Within r²SCAN, ZnAgLa (space group C2/m, monoclinic) is found to have an E above hull of 11 meV per atom, an atomisation energy per atom of 3.10 eV per atom, a density of states at the Fermi level of 0.69 per eV per atom, a bare linear specific-heat coefficient γ_b of 4.89 mJ/(mol K²) and a crystallographic density D_x of 7.41 g/cm³.
Within r2SCAN+U, ZrFeBa2O6 (space group Fm-3m, cubic) is found to have an E above hull of 48 meV per atom, a density of states at the Fermi level of 0.14 per eV per atom, a bare linear specific-heat coefficient γ_b of 3.4 mJ/(mol K²) and a crystallographic density D_x of 6.34 g/cm³.
Within r²SCAN, the Ni2In crystal is found to have a relative formation volume of -13.77 %, an energy of formation ΔE_f of -3.00 kJ/mol, a reaction energy for formation from competing phases of 39.93 kJ/mol, a Young's modulus of 90.100 GPa, a bulk modulus of 155.4 GPa and a shear modulus of 32.1 GPa.
HgCd3Te4 (space group P-4m2) was studied in r2SCAN+rVV10, where its constant-volume heat capacity at 50 K equals 110.4 J/(mol K), its constant-volume heat capacity at 100 K equals 165.6 J/(mol K), its constant-volume heat capacity at 200 K equals 189.6 J/(mol K), its constant-volume heat capacity at 298 K equals 195.2 J/(mol K), its constant-volume heat capacity at 600 K equals 198.4 J/(mol K) and its constant-volume heat capacity at 1000 K equals 199.2 J/(mol K).